Calculated properties

Calculations on Si2SnC in P31m with PET-MAD-S 1.6 (machine-learned potential) yield a conventional cell volume of 206.6 Å³ and a number of formula units Z of 3.
With PBEsol, we obtain for sodium bismuth sulfide in R$\bar{3}$m, rhombohedral a conventional cell volume (hexagonal axes, Z = 3) of 281.3 Å³.